First-principles data

crystal  space group  system  method  remark  result  measured
monoclinic RuHBr₄  C2/c  -  r2SCAN+rVV10  -  quadrupole coupling size (H) 0.031 MHz; highest NQR line (H) 0.023 MHz  -
cubic Pd₂ZrSn  Fm3̄m  -  r2SCAN0  -  volume 17.6 Å³ per atom  -
tetragonal ordered W₀.₅Mo₀.₅GeSi  P4/mmm  -  PET-OMAD-S (machine-learned potential)  -  lowest optical phonon at the zone centre (negative if imaginary) 129.1 cm⁻¹  -
tetragonal RbGaO₂  I4̄2d  -  r2SCAN shifted to the HSE06 gap  -  refractive index at long wavelengths 1.71; electronic permittivity 2.93; refractive index at 589 nm 1.73; birefringence at long wavelengths 0.025; birefringence at 589 nm 0.026; Abbe number 42  -
tetragonal LaMg₂GaSn  I4mm  -  r2SCAN  -  unscreened plasma energy of free electrons 3.72 eV; least unscreened plasma energy over polarisations 3.18 eV; lowest plasmon 12.50 eV; plasmonic quality −ε1/ε2 at 633 nm 0.00; sunlight absorbed by an opaque piece 44 %; daylight through a 10 nm film 25 %  -
Ca3Mo2O7  Cc  at 300 K  r2SCAN+U  -  lattice thermal conductivity within one 100 nm grain (a) 2.8 W/(m K); lattice thermal conductivity within one 100 nm grain (b) 3.6 W/(m K); lattice thermal conductivity within one 100 nm grain (c) 4.0 W/(m K)  -
DyPtAs  P63/mmc  -  r2SCAN  -  highest phonon energy 31 meV  -
orthorhombic Y₂Zn₃Si  Pmc2₁  -  r2SCAN  -  bulk modulus 83 GPa  -
HoNiGa2  Cmcm  -  r2SCAN  -  elastic constant (C44) 62.2 GPa; elastic constant (C55) 103 GPa; elastic constant (C66) 47.4 GPa  -
cubic Ag₃Ge₅P₆  I4̄3m  -  HSE06  -  theoretical band gap 0.93 eV  band gap = 0.76 eV (single crystal, p-type)
tetragonal oxovanadium(V) phosphate  P4/n  vanadium-site W  r2SCAN+rVV10 with HSE06 band edges  further charges may be stable  emission width at 300 K (hole capture at charge 0) 0.65 eV  -
orthorhombic LaRuGa₄  Pmma  -  r2SCAN  -  permittivity at 633 nm (ε1) 8.3; permittivity at 633 nm (ε2) 24  -
zinc aluminate spinel  -  -  SCAN  -  formation energy -2.93 eV per atom  formation enthalpy = -2067 kJ/mol, or -3.06 eV/atom (cubic)
SrTiF6  R-3m  -2.25% biaxial strain in the (0001) plane, other dimensions held  HSE06  -  theoretical band gap 6.54 eV  -
CdZnTe₂ (001) [zincblende (100)]/CdSnAs₂ (100) junction, lattice match 3  -  -  HSE06  not checked against measurements  valence offset (film less substrate) 0.09 eV; conduction offset (film less substrate) 1.43 eV  -
triclinic SrSb₂F₁₂  P1̄  valence-band holes  r2SCAN with spin–orbit coupling  The holes are so heavy that they may hop rather than move in bands, which the calculation assumes  Seebeck coefficient at 300 K (doping 1e+18 per cm³) 813 μV/K; Seebeck coefficient at 300 K (doping 1e+19 per cm³) 615 μV/K; Seebeck coefficient at 300 K (doping 1e+20 per cm³) 417 μV/K; Seebeck coefficient at 300 K (doping 1e+21 per cm³) 222 μV/K  -
AgTiP2S6  C2  -  r2SCAN+rVV10  -  barrier to sliding 1.79 meV/Å²; barrier to sliding, at the harder gap if there are two 1.79 meV/Å²  -
MoMn5Co6  Immm  -  r2SCAN  -  mean Bader basin volume (Mo) 13.8 Å³; mean Bader basin volume (Mn) 10.9 Å³; mean Bader basin volume (Co) 12.6 Å³  -
Zr5Si4  P41212  at 600 K  r2SCAN  metallic, and in good metals electrons carry most of the heat; by r2SCAN, their part is 8.9 W/(m K) at 300 K; the lattice part leaves out scattering by electrons, so may be too high  lattice thermal conductivity (a) 3.9 W/(m K); lattice thermal conductivity (b) 3.9 W/(m K); lattice thermal conductivity (c) 3.1 W/(m K)  -
orthorhombic Ca₂TaN₃  Cmc2₁  -  r2SCAN  signs depend on the cell's orientation  ions' part of the Pockels coefficient (r23) -0.71 pm/V; ions' part of the Pockels coefficient (r42) -0.69 pm/V; ions' part of the Pockels coefficient (r33) -0.47 pm/V; ions' part of the Pockels coefficient (r13) -0.53 pm/V; ions' part of the Pockels coefficient (r51) -0.17 pm/V  -
rhombohedral ordered GeS₀.₅Te₀.₅  R3m  -  LDA  -  theoretical band gap 0.31 eV  -
C10H14DyN3O10  P-1  -  r2SCAN+rVV10  -  nearest neighbours (H–O) 0.98 Å; nearest neighbours (H–C) 1.08 Å; nearest neighbours (N–C) 1.15 Å; nearest neighbours (N–O) 1.22 Å; nearest neighbours (C–O) 1.33 Å; nearest neighbours (Dy–O) 2.25 Å  -
monoclinic Rb₄BiSb(IO₃)₁₀  C2  -  r2SCANh  -  formation energy -0.68 eV per atom  -
AgZnSO4F  C2/c  -  PBEsol  without LO-TO splitting  highest zone-center phonon 1073 cm⁻¹  -